First-principles data

We ran r²SCAN on monoclinic Sr2CmOsO6 (P2_1/c, No. 14) and found that its total magnetic moment is 4 μB per formula unit and its spontaneous magnetization is 0.33 T.
We ran r2SCAN with HSE06 band edges on the a-HfO2–IrMo interface (remark: a learned potential made the glass; doubtful) and found that its E_F − E_v at the interface is 3.64 eV.
When monoclinic Ba1 Li1 O8 Ru2 (C2/m, No. 12) is calculated with r²SCAN, the local magnetic moment on Ru is 0.58 μB.
When hexagonal BN(0001) covered by SnTe(111) is calculated with r2SCAN+rVV10, the ideal work of separation is 0.20 J/m2, the shortest nearest-neighbor distance across the interface is 3.46 Å and the interface dipole potential step ΔV is 0.28 eV.
When monoclinic Ca1 N6 Y5 (C2/m, No. 12) is calculated with r²SCAN, the optical reflectivity R at 450 nm is 21 %, the optical reflectivity R at 550 nm is 22 %, the optical reflectivity R at 633 nm is 22 % and the optical reflectivity R at 650 nm is 21 %.
We ran r2SCAN+rVV10 on amorphous Si0.31Al0.23Sr0.23Zr0.23O0.76N0.6 (remark: a learned potential made the glass; this method failed its lab check; its conductivities tend to be low) and found that its harmonic (Allen-Feldman) thermal conductivity at 600 K is 0.894 W/mK.
When La4Pt2Au5 (P2/m) is calculated with r²SCAN, the density of electronic states at ε_F is 0.64 per eV per atom.
When B2 VRu is calculated with TM, the mean density of states in a window of roughly ±0.4 eV centred on E_F is 1.652 states/eV per atom.
When hexagonal Hg1 S1 Se1 Zn1 (P6_3mc, No. 186) is calculated with r²SCAN (remark: without LO-TO splitting), the top zone-centre optical mode is 323 cm-1.
We ran HSE on triclinic Ca2 Mn1 O6 Sb1 (P-1, No. 2) and found that its maximum absolute site-projected moment within Mn spheres is 3.35 μB.
We ran r2SCAN+D4 on orthorhombic C2H6Se2 (Fdd2, No. 43) and found that its modulus of elasticity in shear is 4 GPa and its Young modulus is 11 GPa.
When monoclinic Ag2 Au1 Sb1 Te4 (P2/m, No. 10) is calculated with r2SCAN+rVV10, the theoretical band gap with SOC is 0.00 eV.
When Zr2IrZn16 (R3m) is calculated with r²SCAN, the unscreened Drude plasma energy is 2.98 eV, the unscreened plasma energy (minimum over polarisation directions) is 2.57 eV, the ħω of the lowest plasmon is 13.78 eV, the solar absorptance α_s (opaque) is 41 %, the T_vis of a 10 nm film is 24 % and the hyperbolic bandwidth is 0.00 eV.
When hexagonal Al1 In1 O3 (P6_3/mmc, No. 194) is calculated with HSE, the volume is 11.8 A^3/atom.
When monoclinic Co3 Pt1 (C2/m, No. 12) is calculated with r²SCAN, the theoretical band gap with SOC is 0.00 eV.
We ran r2SCAN+rVV10 on cubic Ba4 Bi7 In6 (Im-3m, No. 229) (remark: metallic, and in good metals electrons carry most of the heat) and found that its Pugh ratio (K/G) is 2.26, its speed of sound (longitudinal) is 2.72 km/s, its shear wave velocity is 1.44 km/s, its Debye sound velocity v_D is 1.61 km/s, its θ_D is 148 K and its κ_min is 0.30 W/mK.